* K2Tl2SeS (Pmc21), 1 + 1 superlattice: DFT-PBEsol formation energy -0.71 eV/atom
* Ca2CuZn (Amm2): DFT-r2SCAN shear modulus 15.9 GPa, Young's modulus 41.7 GPa, Poisson ratio 0.31, density 3.48 g/cm³, hydrostatic bulk modulus 36.4 GPa, universal anisotropy index 0.58
* 3R-AlCuO2: an optimally tuned hybrid (PBE-based) tuned share of exact exchange at short range 25.9 %, spread of the Wannier function that it's tuned on 0.92 Å²
* Ru2ScSi (P4/mmm): DFT-r2SCAN nearest neighbours (Ru–Si) 2.63 Å, nearest neighbours (Sc–Ru) 2.63 Å
* La2Ba2Si4O13 (P-1): DFT-r2SCAN elastic constant (C11) 189 GPa, elastic constant (C12) 61.7 GPa, elastic constant (C13) 65.3 GPa, elastic constant (C22) 131 GPa, elastic constant (C23) 80.2 GPa, elastic constant (C33) 120 GPa
* Cu2ZrS3 (P21/m), sheet, 2 layers: MACE-MPA-0+D3(BJ) (machine-learned potential) (remark: doubtful: the cells may differ in a second way, such as a distortion that only some of them made, so their differences needn't come from the stated change) cleavage energy 0.73 J/m2
* ZnAg2GeTe4 (I-4): DFT-r2SCAN shear modulus 17 GPa, Young's modulus 45 GPa
* FeTeSe (Pmn21): PET-OMat-S (machine-learned potential) lowest optical phonon at the zone centre (negative if imaginary) 113.7 cm⁻¹, mean lattice thermal conductivity at 300 K 17.40 W/(m K), mean lattice thermal conductivity at 300 K with a single isotope of each element 18.99 W/(m K)